Simulation summary

BiScO3 in C2/c by r2SCAN+rVV10 -> cell volume V 542.0 Å³, number of atoms in the cell 40
Ca₃Mg₂Cu₂As₄ in P3̄m1 by PBEsol -> volume of the conventional unit cell 229.4 Å³, number of formula units Z 1, volume per atom 20.85 Å³
Mg₁₅Ti₁₆RuO₄₈ in R3 by r²SCAN -> unit-cell volume (hexagonal axes, Z = 3) 2458 Å³
Sr₃Ni₇N₄ in Immm by r²SCAN -> volume of the conventional unit cell 441.0 Å³, number of formula units Z 2
Sr2LaFe3O9 in P-3m1 by r²SCAN -> cell volume (Z = 1) 172.7 Å³
Sr2ZnO2I2 in I4/mmm by MACE-MPA-0+D3(BJ) (machine-learned potential) -> volume of the conventional unit cell (Z = 2) 320.4 Å³, volume per atom 22.88 Å³
Zr₃Co₆AlIn₂ in Immm by r²SCAN -> volume of the unit cell 354.6 Å³, number of atoms in the cell 24
AgMg₂InS₄ in Cm by r²SCAN -> unit cell volume 378.1 Å³, number of atoms in the cell 16
spinel CdGa₂O₄ in Fd3̄m by rev-vdW-DF2 -> unit-cell volume 665.2 Å³, number of formula units Z 8, volume per atom 11.88 Å³
La₂AgSnSe₅ in Cmc2₁ by r2SCAN+rVV10 -> volume of the conventional unit cell (36 atoms) 920.9 Å³
SrAgSi in I4̄m2 by TM -> volume of the conventional unit cell (Z = 4) 293.3 Å³
antiperovskite Sr₃GeO in Pnma by PBEsol -> unit cell volume (20 atoms) 501.6 Å³